DFT results

Calculations on rock-salt MgS (space group Fm-3m) with DFT-LDA yield a unit cell volume of 138.0 Å³ and a number of atoms in the cell of 8.

Calculations on NbLiTe₂ (space group No. 194) with SCAN0 yield a unit cell volume (8 atoms) of 177.4 Å³.

With GGA-PBE, we obtain for AgAsSe₂ (space group No. 166) a unit cell volume (hexagonal axes, Z = 3) of 262.0 Å³.

With r²SCAN+U, we obtain for LiBa2NiO4 (space group I-4) a unit cell volume of 242.4 Å³, a number of atoms in the cell of 16 and a volume per atom of 15.15 Å³.

Calculations on Fe₃OF₇ (space group No. 10) with r²SCAN+U yield a unit cell volume (22 atoms) of 278.3 Å³.

With r2SCAN meta-GGA, we obtain for Ti6Ir5Cu (space group Cmmm) a unit cell volume of 353.8 Å³ and a number of formula units Z of 2.

With r²SCAN+SOC, we obtain for MgZnSn2P3Sb (space group P1) a unit cell volume of 206.6 Å³ and a number of formula units Z of 1.

Calculations on ZrS₃ (zirconium trisulfide) (space group No. 11) with GGA-PBEsol yield a unit cell volume (Z = 2) of 165.0 Å³.

Calculations on FeZnO₂ (space group No. 115) with r²SCAN+U yield a unit cell volume (Z = 1) of 48.48 Å³.

With GGA-PBE, we obtain for TaBiSn₂O₆ (space group No. 25) a unit cell volume of 172.6 Å³ and a number of formula units Z of 1.

With r²SCAN+SOC, we obtain for CuAuHg₂ (space group No. 123) a unit cell volume (Z = 1) of 71.24 Å³.

Calculations on Fe₈Sr₃NaAs₈ (space group No. 12) with r2SCAN meta-GGA yield a unit cell volume of 791.6 Å³, a number of atoms in the cell of 40 and a volume per atom of 19.79 Å³.

Calculations on AgMo₄GeC₂ (space group No. 187) with DFT-LDA yield a unit cell volume (Z = 1) of 104.6 Å³.

Calculations on Cu₃Mg₂Ge (space group No. 166) with r2SCAN meta-GGA yield a unit cell volume (hexagonal axes, 18 atoms) of 261.5 Å³.

With GGA-PBEsol, we obtain for Sn₂CuSb₃ (space group No. 9) a unit cell volume (Z = 4) of 749.5 Å³.

Calculations on CaMn2Bi2 (space group P-3m1) with SevenNet-0 (machine-learned potential) (remark: not the ground state) yield a unit cell volume (5 atoms) of 142.6 Å³ and a volume per atom of 28.53 Å³.

Calculations on Bi₄Mn₂Ho₃Er₉ (space group No. 6) with GGA-PBE yield a unit cell volume (Z = 1) of 500.9 Å³.

With r2SCAN meta-GGA, we obtain for CuSnB₂O₆ (space group No. 2) a unit cell volume (10 atoms) of 96.70 Å³.

Calculations on WHfN₂ (space group No. 187) with r2SCAN meta-GGA yield a unit cell volume (Z = 1) of 43.81 Å³.

With r2SCAN meta-GGA, we obtain for YMn3O5 (space group R3m) a unit cell volume (hexagonal axes) of 345.9 Å³ and a number of formula units Z of 3.

With GGA-PBEsol, we obtain for B₃AlN₄ (space group No. 8) a unit cell volume of 117.2 Å³ and a number of atoms in the cell of 16.

With r²SCAN+rVV10, we obtain for calcite-type InBO3 (space group R-3c) a unit cell volume (hexagonal axes) of 312.1 Å³, a number of formula units Z of 6 and a volume per atom of 10.40 Å³.

With r2SCAN meta-GGA, we obtain for Rb2CuPdF6 (space group I4/mmm) a unit cell volume (20 atoms) of 296.6 Å³.

Calculations on rhombohedral BaTiO3 (space group R3m) with SevenNet-0 (machine-learned potential) yield a unit cell volume (hexagonal axes, 15 atoms) of 203.1 Å³.

Calculations on TiIr (space group P4/mmm) with r²SCAN+rVV10 yield a unit cell volume (2 atoms) of 29.66 Å³.

With r2SCAN meta-GGA, we obtain for Nb₂MgB₂ (space group No. 127) a unit cell volume (Z = 2) of 125.0 Å³.

Calculations on WMoHf₄Si₄ (space group No. 83) with OFR2 yield a unit cell volume of 163.2 Å³ and a number of atoms in the cell of 10.

Calculations on Tl2ReBr6 (space group C2/m) with rVV10 (remark: not the ground state) yield a unit cell volume of 554.5 Å³ and a number of formula units Z of 2.

Calculations on FeUB₄ (space group No. 55) with r2SCAN meta-GGA yield a unit cell volume of 229.7 Å³ and a number of atoms in the cell of 24.

With PET-OMat-S (machine-learned potential), we obtain for AuSbS₂ (space group No. 166) a unit cell volume (hexagonal axes) of 252.3 Å³, a number of formula units Z of 3 and a volume per atom of 21.03 Å³.

With r²SCAN+D4, we obtain for Al₂Mg₆N (space group No. 225) a unit cell volume (Z = 4) of 645.2 Å³.

With r2SCAN meta-GGA, we obtain for TiSi₃C₄ (space group No. 38) a unit cell volume (16 atoms) of 176.4 Å³ and a volume per atom of 11.03 Å³.